DFT results

HSE run on O66.67Sn33.33 glass, O-site C (C_{O}) (remark: this method missed its lab check; a learned potential made the glass) finished: σ of the vertical level E − E_V over sites, q = -2 → -1 = 0.74 eV